DFT results

Compound & Space group & Case & Theory & Result & measured \\
\hline
monoclinic Fe$_{2}$As$_{3}$P & No. 6 & - & r2SCAN & occupation n_3d per Fe atom 7.0; barycentre of the filled part of the Fe 3d band referenced to the valence band edge E$_{v}$ -1.49 eV; occupation n_4s per As atom 1.7; barycentre of the filled part of the As 4s band referenced to the valence band edge E$_{v}$ -10.88 eV; occupation n_4p per As atom 3.4; barycentre of the filled part of the As 4p band referenced to the valence band edge E$_{v}$ -3.57 eV & - \\
Ba5Ga2Al3Sn & P-6m2 & - & PET-MAD-S 1.6 (machine-learned potential) & G$_{VRH}$ 23.12 GPa; Hill Young's modulus E$_{H}$ 56.61 GPa; elastic stiffness c11 64.33 GPa; elastic stiffness c12 16.72 GPa; elastic stiffness c13 19.20 GPa; elastic stiffness c33 69.40 GPa & - \\
tetragonal Mg$_{2}$Ir$_{4}$In$_{2}$B & No. 139 & - & r2SCAN & stiffness matrix element C$_{11}$ 314 GPa; stiffness matrix element C$_{12}$ 78.3 GPa; stiffness matrix element C$_{13}$ 121 GPa; stiffness matrix element C$_{33}$ 257 GPa; stiffness matrix element C$_{44}$ 41.6 GPa; stiffness matrix element C$_{66}$ 84.3 GPa & - \\
trigonal Ba$_{3}$Cr$_{2}$H$_{12}$ & No. 164 & - & r2SCAN & net magnetization 0.00 μ_B/atom & - \\
orthorhombic HgSe (mercury selenide) & No. 59 & - & GAM & calculated bandgap 0.00 eV & HgSe (F-43m): band gap 0.0 eV (zero-gap material) \\
cubic ZrNb$_{3}$N$_{4}$ & No. 221 & - & r2SCAN & elastic shear modulus 145 GPa; E 377 GPa & - \\
orthorhombic GaAlB$_{2}$N$_{4}$ & No. 38 & (001) plane strained biaxially by -2.25%, remaining dimensions unchanged & r2SCAN & average distance from each atom to its closest neighbor 1.669 angstrom; min. Ga–1NN distance 1.864 angstrom; longest Ga–neighbour distance in the first coordination sphere 1.868 angstrom & - \\
orthorhombic VCo & No. 65 & spin-restricted & r2SCAN & calculated bandgap 0.00 eV & - \\
orthorhombic Ca$_{6}$Ag$_{5}$Ge & No. 65 & - & r2SCAN & ħω_p 3.84 eV; √⟨v_F²⟩ 5.12 ×10⁵ m/s; product of electrical resistivity ρ and carrier mean free path λ 18.8 ×10⁻¹⁶ Ω m²; min. plasma freq. 3.79 eV; ω$_{p}$,max 3.88 eV; resistivity–mean free path product along the best axis 18.5 ×10⁻¹⁶ Ω m² & - \\
trigonal TiNb$_{2}$RuN$_{4}$ & No. 164 & in the TiMo$_{2}$RuN$_{4}$ lattice & r2SCAN+SOC & density of states within about 0.2 eV of the Fermi energy 0.553 states/eV per atom & - \\
triclinic C$_{26}$H$_{32}$N$_{2}$NiO$_{2}$S$_{4}$ & No. 2 & - & r2SCAN+rVV10 & stiffness matrix element C$_{44}$ 8.7 GPa; stiffness matrix element C$_{55}$ 6.2 GPa; stiffness matrix element C$_{66}$ 8.0 GPa; stiffness matrix element C$_{14}$ 5.7 GPa; stiffness matrix element C$_{15}$ -1.6 GPa; stiffness matrix element C$_{16}$ -4.7 GPa & - \\
Cr(100) contact to 1L BiOI & - & - & r2SCAN+rVV10 & ideal work of separation (unrelaxed) 1.567 J m⁻²; interface distance d 1.928 angstrom; work function Φ of the contact 4.161 eV; shift of the vacuum level caused by the 2D overlayer -0.025 eV & - \\
tetragonal HfPd$_{5}$Si & No. 123 & - & r2SCAN & dω_max/dP 3.9 cm-1/GPa; γ$_{i}$ of the highest-frequency mode 2.13; minimum mode Grüneisen parameter for frequencies at or above 50 cm-1 1.8; B 188 GPa & - \\
monoclinic YSc$_{3}$Se$_{6}$ & No. 11 & F$_{Se}$, Wyckoff 2e, x = 0.45, y = 0.25, z = 0.11 & HSE06 & E(+1/0) - E$_{VBM}$ 1.14 eV; E$_{CBM}$ - E(+1/0) 0.03 eV & - \\
monoclinic Pb$_{2}$(C$_{2}$O$_{4}$)Cl$_{2}$ & No. 12 & - & r2SCAN & dimensionless Fröhlich coupling strength for electrons 9.02; hole–LO-phonon Fröhlich coupling α$_{h}$ 6.94; average energy of the polar longitudinal-optic modes 27 meV & - \\
Cu3B7O13I & F-43c & - & HSE06 & calculated bandgap 2.48 eV & - \\
MgTaAu2 & I4/mmm & - & PBEsol & ρ(300 K) 36.1 micro-ohm cm & - \\
Ag2In & C2/c & - & r2SCAN & bulk modulus B 85 GPa & - \\
α-tin monoxide & No. 129 & - & r2SCAN+rVV10 & stiffness matrix element C$_{11}$ 111 GPa; stiffness matrix element C$_{12}$ 97.3 GPa; stiffness matrix element C$_{13}$ 15.8 GPa; stiffness matrix element C$_{33}$ 39.7 GPa; stiffness matrix element C$_{44}$ 32.3 GPa; stiffness matrix element C$_{66}$ 93.5 GPa & - \\
orthorhombic AgBiS & No. 62 & - & PET-OMat-S (machine-learned potential) & bulk modulus B 33 GPa & - \\
tetragonal Zr$_{2}$VPd & No. 123 & - & r2SCAN & unscreened free-carrier plasma energy ħω_p 3.04 eV; minimum unscreened plasma energy over polarizations 2.61 eV; position of the lowest plasmon resonance 11.02 eV; Q$_{LSP}$ (−ε′/ε″) at 633 nm 0.00; solar energy absorption of an opaque layer 41 %; visible transmittance T$_{vis}$ at a film thickness of 10 nm 20 % & - \\
hexagonal ScRhGe & No. 189 & uniaxial strain ∥ [11-20]: -1.6% & HISS & density of states within about 0.2 eV of the Fermi energy 0.219 states/eV per atom; strain energy per atom 3.118 meV per atom; uniaxial stress σ (positive in tension) -3.983 GPa & - \\
hexagonal Tb$_{3}$Co$_{11}$B$_{4}$ & No. 191 & - & r2SCAN & occupation n_5d per Tb atom 2.4; normalized first moment of the occupied Tb 5d projected density of states about E$_{F}$ -2.88 eV; occupation n_3d per Co atom 7.8; normalized first moment of the occupied Co 3d projected density of states about E$_{F}$ -2.46 eV; occupation n_2p per B atom 2.7; normalized first moment of the occupied B 2p projected density of states about E$_{F}$ -4.04 eV & - \\
EuMoON2 & P1 & - & HSE06 & calculated bandgap 0.00 eV & - \\
Ca2FeTaO6 & P21/m & - & r2SCAN+U & first-neighbor distance r(Ta–O) 1.97 angstrom; first-neighbor distance r(Fe–O) 1.99 angstrom; first-neighbor distance r(Ca–O) 2.31 angstrom & - \\
cubic Rh$_{7}$Sn & No. 225 & - & r2SCAN & CIE L* 90; CIE 1976 a* coordinate -1; b* 7; C* 7 & - \\
cubic Na$_{6}$O(PO$_{4}$)Cl(331) slab & No. 216 & - & r2SCAN+rVV10 & surface energy 0.63 J m⁻² & - \\
TiSnO4 & Cmmm & - & r2SCAN+U & bulk modulus B 221 GPa & - \\
triclinic Mg(H$_{2}$PO$_{4}$)$_{2}$·4H$_{2}$O & No. 2 & electrons in the conduction band & HSE06+SOC & Seebeck coefficient α for a doping density of 1e+18/cm³ at 600 K -495 μV K⁻¹; Seebeck coefficient α for a doping density of 1e+19/cm³ at 600 K -299 μV K⁻¹; Seebeck coefficient α for a doping density of 1e+20/cm³ at 600 K -124 μV K⁻¹ & - \\
tetragonal Cu$_{2}$InAlTe$_{4}$ & No. 121 & Al$_{In}$, Δμ at the growth limit of lowest defect ΔH$_{f}$ & r2SCAN+rVV10 with HSE06 band edges & formation energy E$_{f}$ of the defect with charge 0 for a Fermi level at the top of the valence band 0.07 eV & - \\
double perovskite Sr$_{2}$DySbO$_{6}$ & - & - & r2SCAN & dimensionless Fröhlich coupling strength for electrons 2.10; conduction-band polaron binding energy 129 meV; electron polaron effective mass 0.63 m_0; average energy of the polar longitudinal-optic modes 60 meV & - \\
rhombohedral Rb$_{4}$Y$_{3}$SbS$_{8}$ & No. 166 & - & r2SCAN+rVV10 & hull distance 17 meV per atom; cohesive energy (E$_{coh}$) 4.57 eV per atom; theoretical density 3.79 g/cc; formation energy per atom including spin-orbit coupling -1.835 eV per atom & - \\